Simulation summary

formula  symmetry  functional  interband ε2 (0.5 eV)  interband ε2 (0.75 eV)  interband ε2 (1 eV)  interband ε2 (1.25 eV)  interband ε2 (1.5 eV)  interband ε2 (2 eV)
Sc6Ni5  Immm  DFT-r2SCAN  112  54  29  15  11  8.5
RhZn2Ga  P6_3/mmc  DFT-r2SCAN  50  38  19  11  9.3  9.7